Q: What does r2SCAN give for monoclinic Ac2SiO5 (P2_1/c)?
A: The energy liberated by reaction with solid H2O is 0.35 eV per molecule and the mass of H₂O taken up from ice in the first step relative to the material's initial mass is 4.8 %.